First-principles data

crystal; symmetry; case; functional; remark; result
AuSnAsTe3; P21/m; -; r2SCAN+rVV10; -; "nearest neighbours (As–Te) 2.65 Å; nearest neighbours (Au–Te) 2.71 Å; nearest neighbours (Sn–Te) 3.09 Å"
Pu2Pt2Ge; P4/mbm; -; LDA; not the ground state; "density of states within about 0.2 eV of the Fermi level 2.769 states/eV per atom; spin polarisation near the Fermi level 84.73 %; largest spin moment on one atom 4.529 μB"
LaZrNi2Ge2; P-3m1; (10-10) surface, outermost layer NiGe, subsurface LaZr; r²SCAN; -; work function 4.3 eV
HfFeIr2Co2Ga2; P-4m2; -; PBEsol; -; energy of formation -0.4 eV/atom